Nb4Au3 (space group P6/mmm)
functional: DFT (PBEsol)
volume of the unit cell: 122.1 Å³
number of formula units Z: 1
volume per atom: 17.44 Å³

HfSe2S (space group P21/m)
functional: hybrid DFT (HSE06)
volume of the unit cell (8 atoms): 192.6 Å³
volume per atom: 24.08 Å³

Ba2GdO3Br (space group P4/nmm)
functional: DFT (r2SCAN)
volume of the unit cell: 305.1 Å³
number of atoms in the cell: 14

TiVO4 (titanium vanadium oxide) (space group Imm2)
functional: DFT (PBE)
volume of the unit cell (Z = 2): 136.9 Å³